Computed values

We ran r2SCAN+rVV10 with HSE06 band edges on aluminum at the magnesium position (AlMg) in MgZnSn2As4 (I-4, tetragonal) (in the growth regime where the defect forms most readily) and found that its defect formation energy at the valence band maximum (q = +1) is -0.51 eV and its defect formation energy at the valence band maximum (q = 0) is 0.46 eV. When Ag5SbTe6 (C2/m, monoclinic) is calculated with r2SCAN+rVV10, the band center ε_5s − EF of occupied Te states is -11.36 eV, the tellurium 5p occupation number per atom is 4.5 and the band center ε_5p − EF of occupied Te states is -2.91 eV.